r2SCAN+rVV10 predicts that Bi3Sc4Se in Cmmm, No. 65 has a bulk modulus B of 70 GPa.
r2SCAN predicts that Au2BaSr2 in P4/mbm, No. 127 has an average interband contribution to Im(ε) in the 800–2500 nm range of 35.
r2SCAN gives InLa2Rh2 in P4/mbm, No. 127 a cell volume per atom of 23.4 Å^3/atom.
r2SCAN predicts that Al2CuMo in Pmmm, No. 47 (cell parameters taken from MoPt2Cu) has an average DOS within approximately ±0.2 eV of the Fermi level of 0.569 states/eV per atom, an average v_F of 4.767 10⁵ m/s, a direction-averaged Drude plasma frequency of 5.618 eV and a (ρλ)_avg over directions of 9.410 10⁻¹⁶ Ω m².
r2SCAN+rVV10 predicts that TlPuI4 in C2/m has a largest local spin moment inside an integration sphere of 4.92 μ_B.
PBEsol predicts that Cd2GeS4 in I-4, No. 82 (cell parameters taken from Cd2GeSe4) has a minimum optical phonon frequency ω_min at the Γ point (imaginary modes negative) of 63.15 cm-1.
PBEsol gives Ca3S2SrTe2 in Cmmm, No. 65 (+1.5% biaxial strain parallel to (001)) a minimum optical phonon frequency ω_min at the Γ point (imaginary modes negative) of -54.94 cm-1, an average high-frequency dielectric constant of 5.913 and a static refractive index n(0) averaged over directions of 2.432.
r2SCAN predicts that D03 Co3Fe has a C11 of 285 GPa, a C12 of 163 GPa and a C44 of 147 GPa.
BLYP gives marcasite-type OsP2 in Pnnm an enthalpy of formation of -0.42 eV/atom. As measured, it has a formation enthalpy of -33 kcal/mol (298 K).
Stillinger-Weber (force field) predicts that Cd5HgS4Se2 in P3m1, No. 156 has a Voigt–Reuss–Hill shear modulus of 34.53 GPa, an E_VRH of 86.74 GPa, an elastic modulus C11 of 108.0 GPa, an elastic modulus C12 of 37.19 GPa, an elastic modulus C13 of 32.76 GPa and an elastic modulus C33 of 111.5 GPa.
r2SCAN+rVV10 gives Hg3I3P in Pm, No. 6 a closest Hg–P contact distance of 2.42 Å and a closest Hg–I contact distance of 2.72 Å.
r2SCAN gives La6Rh3P in P21/m a n(P 3p) per atom summed over filled states of 3.8 and a mean energy of the filled phosphorus 3p states measured from the Fermi level of -2.67 eV.